Computed values

When orthorhombic CdZn<sub>2</sub>Sb<sub>3</sub> in Pnnm is calculated with r2SCAN, the cell volume per atom is 27 A^3/atom. When monoclinic C<sub>7</sub>H<sub>7</sub>MgNO<sub>6</sub> in C2/c is calculated with r²SCAN+rVV10, the closest H–O contact distance is 0.98 Å, the closest H–C contact distance is 1.08 Å, the closest C–O contact distance is 1.26 Å, the closest N–C contact distance is 1.34 Å, the d<sub>NN</sub>(C–C) is 1.39 Å and the closest Mg–O contact distance is 2.02 Å. When tetragonal CoCu<sub>2</sub>In in P4/mmm (fixed PdCu<sub>2</sub>In cell) is calculated with HSE06, the net spin moment is 0.5 μ_B/atom. We ran r²SCAN+rVV10 on Sc6C2I11 in P-1 and found that its formation enthalpy is -1.3 eV/atom. We ran r²SCAN+rVV10 on monoclinic Ba<sub>2</sub>Sb<sub>3</sub> in P2<sub>1</sub>/c and found that its CBM effective mass is 0.57 m0. We ran r2SCAN on orthorhombic Ti<sub>3</sub>AuC in Cmcm and found that its ρ × λ (worst axis) is 44.3 ×10⁻¹⁶ Ω m². When triclinic C<sub>17</sub>H<sub>16</sub>O<sub>2</sub>S in P-1 is calculated with r²SCAN+rVV10 shifted to the HSE06 gap, the refractive index n at 28° from [100] (λ = 589 nm) is 1.71, the RI at 589 nm (60° from the c axis) is 1.85 and the 589 nm refractive index along an indicatrix axis inclined at 22° to b is 2.07. When tetragonal PdNiSn<sub>2</sub> in P4mm is calculated with r2SCAN, the formation enthalpy is -0.2 eV/atom. We ran r2SCAN on NaCl-type BaPo and found that its K<sub>0</sub> is 28 GPa. When trigonal AgCoScF<sub>6</sub> in P-31c is calculated with r²SCAN+U, the mean local plus induced spin moment per Co atom is 3 μ_B. When tetragonal W<sub>2</sub>VMo<sub>3</sub>Cr<sub>2</sub> in I4mm is calculated with MACE-MPA-0 (machine-learned potential), the formation enthalpy is 0.0 eV/atom. When tetragonal Mg<sub>3</sub>Pt<sub>12</sub>Al in P4/mmm is calculated with r2SCAN, the elastic shear modulus is 88.7 GPa, the Young's modulus is 234 GPa, the Poisson's coefficient ν is 0.32, the theoretical density is 16.8 g cm⁻³, the bulk modulus of elasticity is 215 GPa and the elastic anisotropy (universal index) is 0.52. When the (001) surface of TaCoGe in Pnma (ending in Co over Ge) is calculated with r2SCAN, the Δz of surface Co (positive away from the slab center) is -0.23 Å. When PbGe8C in R3m is calculated with r2SCAN, the cell volume per atom is 22 A^3/atom. We ran HSE06 + SOC on tetragonal Cu<sub>2</sub>BeSiSe<sub>4</sub> in I-42m and found that its S (undoped, τ ∝ 1/DOS, 900 K) is -452 μV/K. When rhombohedral YInSe<sub>3</sub> in R3m is calculated with r²SCAN and r²SCAN+rVV10, the largest ω<sub>LO</sub> among the polar modes is 266 cm-1.